DFT results

According to DFT-r2SCAN, La2Al3Si (space group Pmm2) has a 3p-projected electron count per Si site in the occupied bands of 3.0 and a silicon 3p band centre (filled states only, Fermi level at zero) of -2.79 eV.

According to DFT-r2SCAN, YCo2Sb2 (space group I4/mmm) has a 4d-projected electron count per Y site in the occupied bands of 2.2, an yttrium 4d band centre (filled states only, Fermi level at zero) of -2.65 eV, a 3d-projected electron count per Co site in the occupied bands of 8.1, a cobalt 3d band centre (filled states only, Fermi level at zero) of -1.86 eV, a 5s-projected electron count per Sb site in the occupied bands of 1.5 and an antimony 5s band centre (filled states only, Fermi level at zero) of -10.69 eV.